Simulation summary

r2SCAN gives the 193Ir Mössbauer spectrum of Nb2V3Ir (space group P63/mmc) an isomer shift at Ir nuclei with respect to a metallic Ir absorber of 2.28 mm/s.

r2SCAN predicts that Sc11Ga20MoO48 (space group F222) has a theoretical energy band gap of 0.74 eV.

r2SCAN+rVV10 gives K3Tl3PbBr8 (space group R-3m) a hull distance of 33 meV/atom, a cohesive energy of 3.01 eV/atom, a ρ of 4.64 g/cm^3 and a formation enthalpy with spin-orbit coupling of -1.304 eV/atom.

HSE06 predicts that Zn vacancy in zinc-blende ZnSe (space group F-43m) (remark: shallow levels aren't counted) has a most negative stable charge state of -2 e.

r2SCAN predicts that Sr12Zn5In (space group Immm) has a resistivity × MFP, worst axis of 54.5 ×10⁻¹⁶ Ω m² and a current spin polarization of -5 %.

r2SCAN shifted to the HSE06 gap predicts that beta′-MoO3 has a refractive index in the long-wavelength limit of 2.37, an electronic dielectric constant of 5.64, an index of refraction at 589 nm of 2.51, a birefringence in the long-wavelength limit of 0.172, a birefringence at a wavelength of 589 nm of 0.247 and an Abbe coefficient of 13. In experiments on MoO3 (Pnma), the refractive index is 2.3 and the electronic permittivity is 5.31.

r2SCAN gives Na4CdTeO6 (space group C2, no. 5) a mean atoms-in-molecules (AIM) charge on Na of 0.87 e, a mean atoms-in-molecules (AIM) charge on Cd of 1.26 e, a mean atoms-in-molecules (AIM) charge on Te of 3.31 e and a mean atoms-in-molecules (AIM) charge on O of -1.34 e.

r2SCAN+U predicts that Ac2FeAlO6 (space group P4/mbm, no. 127) has a volume of 12.1 Å3/atom.

r2SCAN gives MgTa2Ir3Sb3 (space group Cc, no. 9) a hull distance of 0.0 meV/atom, a cohesive energy of 5.84 eV/atom, a ρ of 12.27 g/cm^3 and a formation enthalpy with spin-orbit coupling of -0.649 eV/atom.

HSE06 gives CaBe3O4 (space group Pmn21) a theoretical energy band gap of 6.38 eV.

r2SCAN+rVV10 gives WMoTe3Se (space group P3m1, no. 156) (at 300 K) a median vg (heat carriers, lowest-κ direction) of 1.3 km/s and a median phonon lifetime (heat-carrying modes, minimum-κ direction) of 130 ps.

r2SCAN gives La3IrGa3 (space group C2/m, no. 12) a D(EF) of 0.79 per eV per atom.

HSE06 gives substitutional C on the N site neighboring an interstitial H atom in sinoite (Si2N2O) (remark: C_N–H_i(-2) is lower with its parts further apart) an association energy (C_N[-1] + H_i[-1] ⇌ (C_N–H_i)[-2], > 0 is attractive) of -0.61 eV.

r2SCAN predicts that Sr2BiScO6 (space group Fm-3m, no. 225) has a n(Bi 6s) per atom summed over filled states of 0.9, an occupied Bi 6s band center relative to the valence band maximum of -8.47 eV, a n(Bi 6p) per atom summed over filled states of 1.1, an occupied Bi 6p band center relative to the valence band maximum of -4.04 eV, a n(Sc 3d) per atom summed over filled states of 1.3 and an occupied Sc 3d band center relative to the valence band maximum of -2.56 eV.

PET-MAD-S 1.6 (machine-learned potential) gives RbLiZrF6 (space group P312, no. 149) a lowest zone-center optical phonon frequency (negative if imaginary) of 67.29 cm⁻¹.

r2SCAN predicts that CoGe2 (space group Cmce, no. 64) has a largest Co–ligand distance in the first coordination shell of 2.525 Å.

r2SCAN gives AgCuCdSiSe4 (space group I-4, no. 82) (temperature: 300) a max. principal κL (300 K, BTE, r2SCAN) of 1.13 W/(m K), a mean κ_lat at 300 K with no phonon–isotope scattering (r2SCAN phonon BTE) of 1.13 W/(m K), a fractional four-phonon contribution to the inverse lifetime of heat-carrying phonons at 300 K from Boltzmann transport theory at the r2SCAN level of 28.3 %, a phonon mean free path at 50% cumulative lattice thermal conductivity at 300 K (BTE, r2SCAN) of 38.3 nm, a κL along a at 300 K (BTE, r2SCAN) of 1.13 W/(m K) and a lattice thermal cond. κ_latt ∥ b (T = 300 K, r2SCAN, Boltzmann eq.) of 1.13 W/(m K).

r2SCAN gives MoPd2Pt (space group I4/mmm) a ΔHf of -0.14 eV/atom.

r2SCAN gives Na2TiF6 (space group P321, no. 150) (remark: signs depend on the cell's orientation) a piezoelectric constant d11 of 1.8 pC/N and a piezoelectric constant d14 of 4.9 pC/N.

r2SCAN predicts that Mn2Rh3Pt3 (space group Pmmm, no. 47) has a Mn 3d contribution to N(EF) in states per eV per Mn atom of 0.30, a Rh 4d contribution to N(EF) in states per eV per Rh atom of 0.91 and a Pt 5d contribution to N(EF) in states per eV per Pt atom of 0.48.

r2SCAN predicts that Hf4IrCu (space group P4/mmm, no. 123) has a density of states at the Fermi level with spin-orbit coupling of 0.44 per eV per atom and a cohesive energy Ec including the spin-orbit interaction of 6.16 eV/atom.

r2SCAN predicts that Ra3In2O5Cl2 (space group I4/mmm) has a DOS effective mass md* of the conduction band of 0.30 mₑ, an electron effective density of states (Nc) at 300 K of 4.1e+18 cm^-3, a spacing of the two lowest CBs of 1.06 eV, a hole effective mass mh* of 0.93 mₑ, a valence-band density-of-states effective mass of 2.4 mₑ and a valence band effective density of states Nv at 300 K of 9.6e+19 cm^-3.

DD-RSH-CAM predicts that Br on S's site in Ba2P2S6 (space group P21/c) (site 4e at 0.31 0.53 0.25) (remark: further charges may be stable) has a transition level (+1/-1) above Ev of 2.62 eV and a transition level (+1/-1) below Ec of 2.46 eV.

optB86b-vdW gives CaMgSi2O6 diopside a ΔHf of -3.10 eV/atom. Measurements on CaMgSi2O6 (C2/c) find a formation enthalpy of -3210.8 kJ/mol (diopside, 298.15 K).

LDA predicts that SnPt2MoTe8 (space group P2/m, no. 10) (remark: doubtful: it includes the strain energy of another functional's geometry) has a ΔHf of -0.18 eV/atom.

r2SCAN+rVV10 gives CdAl4Sb4S (space group R3m, no. 160) a Cd-site Vzz of -6.66 ×10²¹ V/m², an asymmetry parameter η of the Cd EFG tensor of 0.00, a S-site Vzz of 0.22 ×10²¹ V/m², an asymmetry parameter η of the S EFG tensor of 0.00, a modulus of the sulfur nuclear quadrupole coupling e²Qq/h of 0.366 MHz and a maximum sulfur nuclear quadrupole resonance (NQR) frequency of 0.183 MHz.

r2SCAN predicts that Co3Ga7 (space group Im-3m, no. 229) has a first-neighbor distance r(Co–Co) of 2.42 Å and a nearest-neighbour bond length d(Co–Ga) of 2.42 Å.

r2SCAN gives MgNi4O5(O2)2 (space group P2/c) a total magnetic moment per atom of 0.00 Bohr magnetons per atom.

r2SCAN gives MgTa2N4 (space group Cmcm, no. 63) an energy spacing of the two uppermost valence bands of 0.19 eV.

r2SCAN+U gives Fe(NH3)2PO4 (space group Pnma, no. 62) a ρ of 2.49 g/cm^3.

r2SCAN gives Ti5S4 (space group I4/m, no. 87) a superconducting transition temperature for μ* = 0.10 of 12 K and a superconducting transition temperature for μ* = 0.16 of 6.8 K.

r2SCAN gives La2PdAl10 (space group I4/mmm, no. 139) a modulus of the palladium nuclear quadrupole coupling e²Qq/h of 59.0 MHz and a maximum palladium nuclear quadrupole resonance (NQR) frequency of 17.7 MHz.